First-principles data

Calculations on GaMn2KO6 in Cmcm, No. 63 with r²SCAN+U yield a volume of the conventional unit cell of 555.2 Å³ and a number of formula units Z of 4.
With DFT (r2SCAN), we obtain for Zn4Cu4Pt in I4/mmm, No. 139 a volume of the conventional unit cell of 230.6 Å³ and a number of formula units Z of 2.